Computed values

We ran PBEsol+DMFT on trigonal CuGa2S4 (P-3m1, No. 164) (on the lattice of CrGa2S4) and found that its Sommerfeld coefficient γ is 7.105 mJ/(mol K²).

When orthorhombic Y2O2Te (Fddd, No. 70) is calculated with r²SCAN, the S_vib(50 K) is 14.0 J/(mol K), the S_vib(100 K) is 44.5 J/(mol K), the S_vib(200 K) is 98.0 J/(mol K), the S_vib(298 K) is 139.0 J/(mol K), the S_vib(600 K) is 219.5 J/(mol K) and the S_vib(1000 K) is 282.0 J/(mol K).